First-principles data

Rb2 Se5 V1 in C2 / DFT-r2SCAN (remark: not the ground state) / unit-cell volume: 532.9 Å³ / number of atoms in the cell: 16
Cu8 In1 in Immm / PET-MAD-S 1.6 (machine-learned potential) / unit-cell volume (Z = 2): 225.9 Å³ / volume per atom: 12.55 Å³
Li2 S2 Si1 Te2 Zn1 in C2 / PET-MAD-S 1.6+D3(BJ) (machine-learned potential) / unit-cell volume: 364.9 Å³ / number of atoms in the cell: 16 / volume per atom: 22.81 Å³
Hf2 P2 Se1 Te1 in Imm2 / DFT-r2SCAN / unit-cell volume: 240.4 Å³ / number of formula units Z: 2
Hg4MnTe5 in I-4 / r²SCAN+rVV10 / unit-cell volume: 677.8 Å³ / number of formula units Z: 2
In1 N2 Y1 in R3̄m / DFT-r2SCAN / unit-cell volume (hexagonal axes, Z = 3): 163.0 Å³ / volume per atom: 13.58 Å³
Be3 Pd2 Rh2 in I4mm / DFT (LDA) / unit-cell volume: 152.3 Å³ / number of formula units Z: 2
Cu2 Ge2 Sr1 in I4/mmm / DFT-PBEsol / unit-cell volume: 180.2 Å³ / number of atoms in the cell: 10
Ho1 Li1 O2 in R3̄m / r²SCAN0 / unit-cell volume (hexagonal axes, 12 atoms): 144.1 Å³ / volume per atom: 12.01 Å³
germanium(IV) oxide (GeO₂) in I4̄m2 / DFT-r2SCAN / unit-cell volume: 410.6 Å³ / number of formula units Z: 8
Mg3 O4 Zn1 in P4/mmm / SevenNet-l3i5 (machine-learned potential) / unit-cell volume: 78.34 Å³ / number of formula units Z: 1
Ag4 Ga1 In1 Mg2 in P4/mmm / r²SCAN+SOC / unit-cell volume: 142.6 Å³ / number of formula units Z: 1 / volume per atom: 17.83 Å³